Simulation summary

[r2SCAN+rVV10] RhSbSe5Zr (space group C2/m, no. 12): cell volume = 1546 Å³, number of atoms in the cell = 64
[BEEF-vdW] PbMnWO6 (space group P312): unit-cell volume = 125.7 Å³, number of formula units Z = 1
[r2SCAN+rVV10] Cd3P2Se2Th (space group R3m, no. 160): unit-cell volume (hexagonal axes, Z = 3) = 651.1 Å³
[DFT (r2SCAN)] K2B4O7 (space group P-1): unit cell volume (Z = 4) = 620.9 Å³
[r2SCAN+rVV10] AlCs3Sb2 (space group Ibam, no. 72): unit-cell volume (24 atoms) = 1050 Å³
[DFT (r2SCAN)] Ba2CaSe3 (space group P-3m1): volume of the conventional unit cell (6 atoms) = 198.0 Å³
[r2SCAN+rVV10] Bi2CuO2Y2Zn (space group P-4m2, no. 115): volume of the unit cell = 157.1 Å³, number of atoms in the cell = 8
[DFT (r2SCAN)] Mo16O44Y (space group R-3, no. 148): volume of the conventional unit cell (hexagonal axes, 183 atoms) = 2800 Å³, volume per atom = 15.30 Å³
[rev-vdW-DF2] calcium ferrite-type In2O4Sr: volume of the unit cell (Z = 4) = 376.6 Å³
[DFT (r2SCAN)] CoFeSi (space group Pnma, no. 62): volume of the unit cell (Z = 4) = 132.4 Å³
[rev-vdW-DF2] SSn2Te3 (space group P3m1, no. 156): conventional cell volume = 179.8 Å³, number of formula units Z = 1
[PET-MAD-S 1.6 (machine-learned potential)] Cd2SSe (space group P3m1, no. 156): unit-cell volume = 108.1 Å³, number of formula units Z = 1
[DFT (r2SCAN)] AlFeRuTi (space group P4/nmm, no. 129): unit-cell volume = 108.1 Å³, number of formula units Z = 2
[r2SCAN+rVV10] C10H10F2N6O6 (space group P2_1/c, no. 14): conventional cell volume = 604.5 Å³, number of formula units Z = 2, volume per atom = 8.890 Å³
[DFT (r2SCAN)] Ca2C3 (space group Pa-3): unit cell volume = 331.6 Å³, number of atoms in the cell = 20
[r2SCAN+rVV10] Cs3Sb2Sm (space group Pccm, no. 49): cell volume V = 609.8 Å³, number of atoms in the cell = 12
[vdW-DF-C09] gamma-N4Si3: unit-cell volume (Z = 8) = 473.4 Å³
[DFT-PBEsol] Co4Ga3Hf2 (space group C2/m, no. 12): conventional cell volume = 244.8 Å³, number of atoms in the cell = 18, volume per atom = 13.60 Å³
[PBE+U] chalcopyrite CuGaSe2: unit cell volume (Z = 4) = 367.5 Å³
[DFT (r2SCAN)] Sb4Ta5 (space group I4/m, no. 87): conventional cell volume = 379.3 Å³, number of atoms in the cell = 18
[DFT (r2SCAN)] La3Ru7 (space group P321, no. 150): unit cell volume = 1604 Å³, number of atoms in the cell = 80, volume per atom = 20.05 Å³
[PBE+D3(BJ)] HfSSe (space group P3m1, no. 156): conventional cell volume (3 atoms) = 68.64 Å³, volume per atom = 22.88 Å³
[DFT (r2SCAN)] Au4KLa2 (space group I4/mmm, no. 139): unit-cell volume (Z = 2) = 383.3 Å³
[DFT (r2SCAN)] CrV2W5 (space group Pbam, no. 55): cell volume (16 atoms) = 236.0 Å³, volume per atom = 14.75 Å³
[DFT (r2SCAN)] NdBe2BN3H (space group P-62c): conventional cell volume (16 atoms) = 156.3 Å³
[GFN1-xTB (tight binding)] S5Se3W4 (space group P3m1, no. 156): unit cell volume = 211.7 Å³, number of formula units Z = 1
[DFT-PBEsol] Co2IrNiSi4 (space group Pm, no. 6): cell volume (Z = 1) = 97.19 Å³, volume per atom = 12.15 Å³
[PET-OMat-S (machine-learned potential)] GaP2Sb (space group P3m1, no. 156): unit-cell volume (Z = 2) = 211.2 Å³
[MS-B86bl] Hf2Ag5 (space group I4/mmm): volume of the conventional unit cell = 260.3 Å³, number of atoms in the cell = 14
[DFT (r2SCAN)] FeMn3V4 (space group Pmmm, no. 47): unit cell volume (Z = 1) = 106.4 Å³
[MACE-MPA-0 (machine-learned potential)] CoCu (space group Amm2): volume of the unit cell (12 atoms) = 137.1 Å³
[RPBE] Pb3BiV3O12 (space group Cc): unit-cell volume = 1423 Å³, number of formula units Z = 4, volume per atom = 18.73 Å³